Pu4O4ICl3 [I4mm] | DFT (PBEsol) (remark: doubtful) | density of states within about 0.4 eV of the Fermi energy 1.841 states/eV per atom | spin polarization near E_F 100 %